LDA run on Se2Si (Ibam, no. 72) finished: cell volume = 316.0 Å³, number of atoms in the cell = 12
r²SCAN run on CoGeZr (Pnma, no. 62) finished: cell volume = 187.3 Å³, number of atoms in the cell = 12, volume per atom = 15.61 Å³
PBE+U run on BaPr2Mn2O7 (Cmcm) finished: cell volume (Z = 4) = 656.2 Å³, volume per atom = 13.67 Å³
r²SCAN run on Cu2Ge2Sc (I4/mmm, no. 139) finished: cell volume (10 atoms) = 156.3 Å³
r2SCAN+rVV10 run on Ir6Li3Mo2Sc (Immm, no. 71) finished: cell volume = 333.1 Å³, number of atoms in the cell = 24, volume per atom = 13.88 Å³
SevenNet-l3i5 (machine-learned potential) run on Al3AsInN3 (Pm, no. 6) finished: cell volume = 114.4 Å³, number of formula units Z = 1
SevenNet-0 (machine-learned potential) run on AlGaO6Sc2 (R3, no. 146) finished: cell volume (hexagonal axes) = 316.2 Å³, number of atoms in the cell = 30, volume per atom = 10.54 Å³
HSE06 run on K4OPd2S5 (Cm, no. 8) finished: cell volume (Z = 2) = 521.6 Å³